r²SCAN+rVV10 predicts that Sb₂Se₂S (Pnma, orthorhombic) has a unit-cell volume of 539.4 Å³ and a number of atoms in the cell of 20.

MS-B86bl predicts that YGa₃N₄ (Pmm2, orthorhombic) has a conventional cell volume (Z = 1) of 104.4 Å³.

PBEsol gives GeSi3 (P3m1) a unit-cell volume (4 atoms) of 82.39 Å³.

HISS gives RbGdSe₂ (R3̄m, rhombohedral) a volume of the conventional unit cell (hexagonal axes) of 375.3 Å³, a number of atoms in the cell of 12 and a volume per atom of 31.28 Å³.

r2SCAN gives La2Ir4GeSi3 (P-4m2) a unit-cell volume of 178.7 Å³ and a number of atoms in the cell of 10.

HSE06 predicts that ZrNbRe2 (P4/mmm) has a cell volume V of 67.32 Å³ and a number of atoms in the cell of 4.

vdW-DF2 gives V₃S₂ (I4/mmm, tetragonal) a unit cell volume of 163.7 Å³, a number of atoms in the cell of 10 and a volume per atom of 16.37 Å³.

MACE-MPA-0 (machine-learned potential) gives Ca₄Pt₂FeNiN₂ (I4/mmm, tetragonal) a conventional cell volume (20 atoms) of 351.3 Å³.

PBE predicts that InAlO₃ (R3m, rhombohedral) has a volume of the unit cell (hexagonal axes) of 168.6 Å³ and a number of atoms in the cell of 15.

PET-OMat-S (machine-learned potential) gives Ni₂AuZn (I4/mmm, tetragonal) a cell volume V of 105.9 Å³, a number of atoms in the cell of 8 and a volume per atom of 13.24 Å³.

HSE06 gives Rb₂CaBrClI₂ (Immm, orthorhombic) a cell volume V of 577.2 Å³ and a number of formula units Z of 2.

PET-MAD-S 1.6 (machine-learned potential) predicts that RhPd₄Zn₅ (P4/mmm, tetragonal) has a unit cell volume (Z = 1) of 138.0 Å³.

PBEsol predicts that Ti₄In₂CO (P3̄m1, trigonal) has a unit cell volume of 114.7 Å³ and a number of atoms in the cell of 8.

PET-OMAD-S (machine-learned potential) gives BeO (P6₃/m, hexagonal) a volume of the unit cell (Z = 6) of 97.78 Å³ and a volume per atom of 8.149 Å³.

BEEF-vdW predicts that SiSe₂ (P6₃/mmc, hexagonal) (remark: doubtful: it relaxed to a cell whose proportions differ from the given one's by over 8%) has a unit cell volume (6 atoms) of 132.9 Å³.

PET-MAD-S 1.6 (machine-learned potential) predicts that BaSrPt (P4/nmm, tetragonal) has a volume of the conventional unit cell of 201.7 Å³ and a number of atoms in the cell of 6.